Computed values

r²SCAN+rVV10 predicts that ScYBa₂S₅ [Cmc2₁, No. 36] (at 600 K) has a force from third-order IFCs as % of that from second-order IFCs at classical thermal displacements of 26, a percent of heat-carrying phonon scattering due to four-phonon processes of 11 and a wave-like tunneling share of κ_L in percent of 20.
DFT-r2SCAN gives AlCuHf [Amm2, No. 38] a cell volume per atom of 15.8 Å3/atom.
MS1 gives FeV₃Nb₂ [R-3m, No. 166] (+3% biaxial strain in the (0001) plane) a DOS near E_F (about ±0.2 eV) of 0.769 states/eV per atom, a strain energy per atom of 19.14 meV per atom and an average in-plane stress (tensile positive) of 7.060 GPa.
DFT-PBEsol gives Mg₂CaS₃ [P-3m1, No. 164] an elastic stiffness c13 of 41.88 GPa, an elastic stiffness c33 of 133.7 GPa, an elastic stiffness c44 of 49.87 GPa, an isotropic Poisson ratio (VRH) of 0.231, a longitudinal sound velocity v_l (polycrystalline) of 7.064 km/s and a polycrystalline shear wave velocity of 4.177 km/s.
DFT-r2SCAN gives the (11-21) surface of AgTmSi [P-62m, No. 189] (outermost layer 2 Si, subsurface 2 Tm) a work function of 4.09 eV.
r²SCAN+D4 gives C₁₃H₁₂N₂O₂ [P-1, No. 2] (+2.4% biaxial strain in the (001) plane, other dimensions held) a direction-averaged hole mass m_h (harmonic mean) of 4.828 m0, a strain energy per atom of 0.541 meV per atom and an average in-plane stress (tensile positive) of 0.347 GPa.
DFT-PBEsol gives Al₂SiS [I-42d, No. 122] (+1% uniaxial strain along [100]) a strain energy per atom of 0.348 meV per atom and an axial stress under uniaxial loading (tensile positive) of 0.561 GPa.
r²SCAN+rVV10 gives non-crystalline SiO₂–B₂O₃–ZnO–La₂O₃ (57.7 mol% SiO₂, 15.3 mol% B₂O₃, 19.6 mol% ZnO, 7.4 mol% La₂O₃) (remark: a learned potential made the glass) a mean Born charge of B of 2.22 e, a mean Born charge of La of 3.88 e, a mean Born charge of O of -1.73 e, a mean Born charge of Si of 3.23 e and a mean Born charge of Zn of 2.00 e.
r²SCAN+rVV10 with HSE06 band edges predicts that Fm-3m GeTe(110) on I-42d CuInS2(101) has a VBO (GeTe − CuInS₂) of 0.753 eV and a CBO (GeTe − CuInS₂) of -0.154 eV.
DFT (LDA) gives In₂GeSTe₂ [P3m1, No. 156] (remark: doubtful: it includes the strain energy of another functional's geometry) a ΔE_f of -0.23 eV atom⁻¹.
DFT-r2SCAN gives SnHf₂Y [Cmcm, No. 63] a cell volume per atom of 25.2 Å3/atom.
DFT-HSE06 gives Rb2TeF7 [C2/c] a largest absolute integrated magnetization in any Te atomic sphere of 0.16 μB and a largest absolute integrated magnetization in any F atomic sphere of 0.14 μB.
DFT-r2SCAN gives Pt₄NdGe₁₂ [Im-3, No. 204] a Pt–Ge nearest-neighbor distance of 2.50 angstrom and a Nd–Ge nearest-neighbor distance of 3.33 angstrom.
DFT-r2SCAN gives Sn4Te5S [C2/m] (remark: doubtful: the result may have an error that comes from the set-up or the analysis) a mean distance between the Sn site and its first-shell neighbors of 3.024 angstrom.
DFT-r2SCAN gives Zr6GeTe2 [P-62m] a computed band gap with SOC of 0.00 eV.
optB86b-vdW predicts that Co substituting for Cu in Ti4CuGaN2 [P-6m2] (1 in 4) (remark: doubtful: it includes the strain energy of another functional's geometry) has an energy of substitution of 0.01 eV.
When HfO2 (phase not stated) at ambient pressure is measured, the thermal conductivity is 1.1 W/(m K) (298 K). PET-OMAD-S+D3(BJ) (machine-learned potential) gives HfO2 [Pca21] (at 2.5 GPa) an orientation-averaged phonon thermal conductivity at room temperature of 12.89 W m⁻¹ K⁻¹ and an average lattice thermal conductivity of the isotopically pure crystal at room temperature of 12.94 W m⁻¹ K⁻¹.
GW (G0W0@HSE06) gives C₇H₃ClN₂O₂ [P-1, No. 2] a computed direct gap E_g,dir of 6.144 eV.
r²SCAN+SOC gives Ca2Zn2In [Immm] a cell volume per atom of 24.1 Å3/atom.
DFT-r2SCAN predicts that the Hf₂Au–Ga₂AsP (001) interface has an interfacial energy σ of 0.37 J/m².
DFT-HSE06 gives V₂TbK₂RbO₈ [P-3m1, No. 164] (remark: 4f levels left out) a computed smallest direct gap of 5.10 eV.
DFT-HSE06 predicts that a disordered solid solution of AgGa₀.₂₃₃In₀.₇₆₇O₂ [R-3m, No. 166] has a computed band gap with SOC of 1.65 eV, a smallest direct gap among the calculated k-points of 2.67 eV and a computed bandgap bowing coefficient b of 0.30 eV.
r²SCAN+rVV10 gives Au₃Rb₅O₂ [Pbam, No. 55] (at 300 K) a phonon frequency at which cumulative κ_lat reaches 50% of the total of 27 cm⁻¹ and a phonon frequency at which cumulative κ_lat reaches 90% of the total of 127 cm⁻¹.
SevenNet-0+D3(BJ) (machine-learned potential) gives BeAs₂ [P2₁/c, No. 14] (at 5 GPa) (remark: doubtful: it relaxed to a cell whose proportions differ from the given one's by over 8%) a cell volume per atom of 17.1 Å3/atom.